Computed values

When Mo$_8$TaTi$_3$ [#71] is calculated with DFT-PBEsol, the unit cell volume is 371.8 Å³, the number of formula units Z is 2 and the volume per atom is 15.49 Å³.